| Formula | Space group | System | Method | Calculated energy gap [eV] |
|---|---|---|---|---|
| AlCaMgPt2(1 0 0) surface | #119 | slab thickness = 8.2 Å | r2SCAN | 0.00 |
| C11H10Br2O2 | #2 | - | HSE06 | 4.93 |
| ordered CuGa0.5Al0.5S2 | #121 | - | r2SCAN | 1.30 |
| Ag2F11Sr | #140 | - | HSE06 | 1.79 |
| F6InSiTl | #156 | - | HSE06 | 4.99 |
| strontianite (strontium carbonate) | #62 | - | PBE0 | 7.26 |
| Ag4Au3Ga2 | C2/m | - | r2SCAN | 0.00 |
| As2BaO6 | #162 | - | r2SCAN | 4.31 |
| BGaZr2 | #166 | ε_biax = +1% in the (11-20) plane | r2SCAN+SOC | 0.00 |
| CoCu3Ti4(1 0 0) surface | #107 | slab thickness = 4.3 Å | r2SCAN | 0.00 |
| InO3Si | #162 | - | r2SCAN | 2.46 |
| Br6K2Pb | #87 | - | LDA | 0.65 |